Computed values

C₂H₄CdIN₅ in P2₁/c by r2SCAN+rVV10 → compression modulus 19 GPa
C₂H₁₄F₄O₅SZr in P-1 by HSE06+D3(BJ) (remark: doubtful: it includes the strain energy of another functional's geometry) → enthalpy of formation -1.35 eV per atom
cesium rubidium rhodium oxide (Cs₃RbRh₂O₆) in C2/m by r2SCAN+rVV10 → enthalpy of formation -1.21 eV per atom
alpha-ZnP₂O₆, Zn monovacancy (V(Zn)) by r2SCAN with HSE06 band edges → photoluminescence linewidth at 300 K for recombination of a conduction-band electron with the defect in charge state -1 0.96 eV